DFT results

triclinic HoGaBr6 in P-1; r²SCAN+rVV10; unit cell volume (80 atoms) 2652 Å³
Ga2PSb in P3m1; PET-MAD-S 1.6 (machine-learned potential); unit-cell volume (16 atoms) 390.9 Å³